Computed values

Li2Na2HfTe4 (C222) by DFT-PBEsol => cell volume V 943.2 Å³, number of formula units Z 2
AgCu2PSe4 (I-42m) by DFT (LDA) => cell volume V 340.2 Å³, number of atoms in the cell 16, volume per atom 21.27 Å³
Cu2InAlSeS3 (P1) by DFT (r2SCAN) => cell volume V (8 atoms) 164.1 Å³, volume per atom 20.52 Å³
TaRu3 (P-6m2) by DFT (r2SCAN) => cell volume V 58.52 Å³, number of formula units Z 1